DFT results

When an interstitial ruthenium atom in tungstenite (WS2) in P63/mmc, #194 is calculated with HSE06, the transition level ε(-1/-2) measured from the VBM is 1.45 eV and the transition level ε(-1/-2) measured down from the CBM is 0.14 eV.
When SrPt2SnGe in P4/nmm, #129 is calculated with r²SCAN, the atomic volume is 21 Å3/atom.
We ran r²SCAN on ScRh4ZnIn2 in P4/mmm and found that its interband contribution to ε2 at 3 eV is 14 and its interband contribution to ε2 at 5 eV is 10.
When orthorhombic Li3FeF6 is calculated with r²SCAN+U and HSE06, the ion-clamped dielectric constant is 2.16, the phonon contribution to the static permittivity is 6.34, the refr. index is 1.47, the double refraction is 0.034, the electronic zero-frequency reflectivity R(0) is 0.036 and the electronic polarizability is 6.70 Å³ per formula unit.
When conduction-band electrons in MgSeO4 in Cmcm, #63 is calculated with HSE06+SOC, the Seebeck coefficient S at T = 600 K and doping concentration 1e+18 cm⁻³ is -496 uV/K, the Seebeck coefficient S at T = 600 K and doping concentration 1e+19 cm⁻³ is -300 uV/K and the Seebeck coefficient S at T = 600 K and doping concentration 1e+20 cm⁻³ is -126 uV/K.
When the CuHg2AlS4 (110) surface in I-4, #82 (terminated by half a plane of CuHg, with S beneath, from the bulk band edges) is calculated with r²SCAN, the surface ionisation energy is 6.2 eV.
We ran r²SCAN with HSE06 band edges on Si on Al's site in CaAlTaO5 in C2/c (in the growth that favours it most) (remark: further charges may be stable) and found that its formation energy in the +1 charge state with the Fermi level at the valence band maximum is -4.04 eV.
When YScRh4 in F-43m is calculated with r²SCAN, the shear elastic modulus is 70.3 GPa, the modulus of elasticity in tension is 186 GPa, the Poisson's ratio is 0.32, the volumetric mass density is 8.94 g/cm³, the bulk modulus under hydrostatic loading is 177 GPa and the universal anisotropy is 0.35.
We ran r²SCAN on α-Zn3(BO3)(PO4) and found that its B/G is 2.74, its longitudinal sound velocity is 5.90 km/s, its sound velocity vT (shear mode) is 2.92 km/s, its average sound speed v_avg is 3.28 km/s, its Debye temp. is 440 K and its κL,min is 1.3 W/mK.
We ran r²SCAN+D3(BJ) on CuC2N2S2 in P-1, #2 (remark: not the ground state) and found that its lowest optical-branch frequency at the BZ center (negative for an imaginary mode) is 64.96 1/cm.
We ran r²SCAN+U on LiTl2UCl6 in P21/c, #14 and found that its energy above the convex hull is 39 meV atom⁻¹ and its volumetric mass density is 5.07 g/cm³.
We ran r²SCAN on IrPd3In4 in P4/mmm, #123 and found that its interband contribution to ε2 at 0.5 eV is 44, its interband contribution to ε2 at 0.75 eV is 29, its interband contribution to ε2 at 1 eV is 17, its interband contribution to ε2 at 1.25 eV is 11, its interband contribution to ε2 at 1.5 eV is 7.5 and its interband contribution to ε2 at 2 eV is 9.4.
We ran r²SCAN on the SrMgP3O2N5 (10-2) surface in P21/c, #14 (PN-terminated, with O beneath, from the bulk band edges) and found that its surface ionisation energy is 5.7 eV.
We ran r²SCAN+U on Mn3Cr3O8 in C2/m, #12 and found that its total magnetic moment per atom is 0.2 μB/atom.
We ran r²SCAN+rVV10 shifted to the HSE06 gap on La2AgInSe5 in Cmc21, #36 and found that its calculated E_onset − Eg is 0.33 eV, its direct absorption onset at α = 10 μm⁻¹ is 2.53 eV, its direct absorption coefficient at 589 nm is 3.2 per μm and its ideal solar conversion efficiency of a 0.5 micron thick PV cell without phonon-assisted absorption is 21.6 %.
We ran r²SCAN+rVV10 on RbAg2NbCl8 in P-1 and found that its Vzz(Rb) is -3.62 ×10²¹ V/m², its Rb-site field-gradient asymmetry parameter is 0.16, its absolute value of the nuclear quadrupole coupling constant of rubidium is 11.7 MHz, its Rb NQR frequency ν_NQR (highest line) is 5.86 MHz, its Vzz(Ag) is 7.79 ×10²¹ V/m² and its Ag-site field-gradient asymmetry parameter is 0.83.